Simulation summary

crystal & symmetry & method & ρ [g/cm3] & energy relative to competing phases [meV/atom] & cohesive energy E$_{c}$ [eV atom⁻¹] \\
\hline
KNaSO$_{4}$ & No. 159 & r²SCAN & 2.36 & 36 & 4.30 \\